formula & space group & case & method & result \\
\hline
Bi0.733Sb1.267Te3 & R-3m & random alloy & r2SCAN+rVV10 & average nearest-neighbor distance d(Bi–Te) 3.15 Å; average nearest-neighbor distance d(Sb–Te) 3.09 Å \\
BaSn₀.₇Zr₀.₃(PO₄)₂ & C2/m & statistically disordered mixed crystal & r²SCAN & average nearest-neighbor distance d(Sn–O) 2.04 Å; average nearest-neighbor distance d(Zr–O) 2.08 Å \\